At the r²SCAN level, triclinic TiWSn2 (space group #2) (remark: the magnetic order is undecided) shows a net moment per formula unit of 0.06 μB.
According to r²SCAN, rhombohedral Sc2CBi (space group #166) has a net magnetic moment of 0.00 μB/formula unit.
At the r²SCAN+rVV10 level, triclinic Cs6S11 (space group #1) shows a net moment per formula unit of 0.00 μB.
At the r²SCAN level, orthorhombic Cs2NiO3 (space group #57) shows a total spin moment of 0.00 μB/formula unit.
At the DFT-LDA level, cubic Ru7Pt (space group #229) shows a total magnetic moment of 0.00 μB per formula unit.
At the r²SCAN level, V3AuC2 (space group C2/m) shows a magnetic moment of 0.00 μB per formula unit.
According to DFT-LDA, monoclinic SrRhH7 (space group #13) has a magnetic moment of 0.00 μB per formula unit.
At the r²SCAN level, corundum-type Mg4Ta2O9 (space group #165) shows a net magnetic moment of 0.00 μB per formula unit.